First-principles data

* F6 Pb1 Ti1 (#148): DFT (r2SCAN) unit-cell volume (hexagonal axes) 311.0 Å³, number of formula units Z 3
* delafossite LaCuO$_2$: PBEsol+U unit-cell volume (hexagonal axes, Z = 3) 211.3 Å³
* Ta2 W3 (#166): PET-OMAD-S (machine-learned potential) unit-cell volume (hexagonal axes) 245.3 Å³, number of formula units Z 3
* Cd1 Cs2 Ge1 I6 (#38): DFT (r2SCAN) unit-cell volume 869.4 Å³, number of formula units Z 2, volume per atom 43.47 Å³
* Al1 Ge1 Se1 (#12): PET-OMat-S+D3(BJ) (machine-learned potential) unit-cell volume 288.5 Å³, number of formula units Z 4, volume per atom 24.05 Å³
* SrMg2PbTe4 (P2/m): DFT (PBEsol) unit-cell volume 241.3 Å³, number of atoms in the cell 8
* Br3 Li6 N1 (#225): r²SCAN+rVV10 unit-cell volume (40 atoms) 706.4 Å³
* Al3 Co1 Ni1 (#44): DFT (r2SCAN) unit-cell volume 128.8 Å³, number of atoms in the cell 10
* In2 Sn1 (#12): SG4 unit-cell volume (Z = 4) 308.1 Å³
* CuMn4AlSe8 (F-43m): PET-OMat-S (machine-learned potential) unit-cell volume 1197 Å³, number of atoms in the cell 56
* lithium chromium titanate (#74): rigid-ion Morse (force field) unit-cell volume 297.5 Å³, number of formula units Z 4
* Sn2PbSSeTe (I4mm): r²SCAN+SOC unit-cell volume (Z = 2) 350.4 Å³
* Ag1 Pd7 (#225): DFT (LDA) unit-cell volume (Z = 4) 457.4 Å³
* Y3Ni8Sn (R3m): DFT (r2SCAN) unit-cell volume (hexagonal axes) 529.9 Å³, number of atoms in the cell 36, volume per atom 14.72 Å³
* C2 Fe1 O6 Zn1 (#148): DFT (PBE) unit-cell volume (hexagonal axes) 296.0 Å³, number of atoms in the cell 30
* Ge4 N8 Si1 Sn1 (#6): DFT (LDA) unit-cell volume 170.7 Å³, number of formula units Z 1
* P2 Sb2 Zn4 Zr1 (#123): MACE-MPA-0 (machine-learned potential) unit-cell volume 200.8 Å³, number of atoms in the cell 9
* C$_{18}$H$_{16}$AuCl$_2$N$_2$P (#2): r²SCAN+rVV10 unit-cell volume 879.2 Å³, number of formula units Z 2
* Ag1 I16 Pb7 (#12): rev-vdW-DF2 unit-cell volume 1983 Å³, number of atoms in the cell 48, volume per atom 41.32 Å³
* Hf1 Sb1 (#63): DFT (r2SCAN) unit-cell volume (Z = 12) 550.6 Å³, volume per atom 22.94 Å³
* NaH (Fm-3m): DFT (PBEsol) unit-cell volume 109.1 Å³, number of atoms in the cell 8, volume per atom 13.63 Å³
* Ge1 O4 Ti1 (#14): MACE-MPA-0 (machine-learned potential) unit-cell volume 122.2 Å³, number of atoms in the cell 12
* BFO (#161): DFT (PBEsol) (remark: not the ground state; doubtful) unit-cell volume (hexagonal axes) 343.0 Å³, number of formula units Z 6, volume per atom 11.43 Å³
* Cd1 Hg1 S1 Se1 (#119): Stillinger-Weber (force field) unit-cell volume 845.1 Å³, number of formula units Z 8